Simulation summary

Calculations on monoclinic Na₂CdO₂ (sodium cadmium oxide) (P2₁/c, monoclinic) with DFT-r2SCAN yield a distance to the convex hull of 37 meV atom⁻¹, a cohesive energy Ec of 3.09 eV per atom and a ρ of 4.17 g/cm³.
With r2SCAN with HSE06 band edges, we obtain for O on P's site in CdZnSi2P4 (I-4) a ZPL position for hole capture by a center of charge -1 of 1.24 eV, an E_rel (h⁺ capture at q = -1) of 0.57 eV, an average phonon energy ⟨ħω⟩ for hole trapping at a defect of charge -1 of 24 meV, a classical barrier height Eb for nonradiative h⁺ capture at q = -1 of 0.20 eV, a luminescence band maximum for radiative capture of a hole by the defect with charge -1 of 0.67 eV and a luminescence band width at 300 K for capture of a hole by the defect with charge -1 of 0.42 eV.